Calculated properties

Compound; Space group; Theory; Remark; Result
Ba4Pd3ThO12; R-3m, no. 166; r²SCAN; -; "calculated least direct gap 2.23 eV; calculated band gap with spin-orbit coupling 2.16 eV"
Y2PtAg; Fm-3m, no. 225; r²SCAN; -; "absorption of a small sphere in water (400 to 700 nm) 33 μm²/μm³; absorption of a small sphere in water (700 to 1350 nm) 5.6 μm²/μm³"
Sc2GeSe4; Fd-3m, no. 227; r2SCAN + spin-orbit coupling; The undoped crystal's own electrons and holes change the coefficient by 10 μV/K or more up to 10¹⁸ per cm³ at 600 K and up to 10¹⁹ at 900 K, and the second set's often at heavier doping and lower temperature too. Those values hang on the gap, and on giving electrons and holes the same relaxation time. r2SCAN usually makes a gap too narrow. HSE06 gives these bands a gap of 1.19 eV; "undoped Seebeck coefficient with scattering by density of states (600 K) 75 μV/K; undoped Seebeck coefficient with scattering by density of states (900 K) 189 μV/K"
La2Pd6B; R-3m, no. 166; r²SCAN; -; formation energy -0.76 eV per atom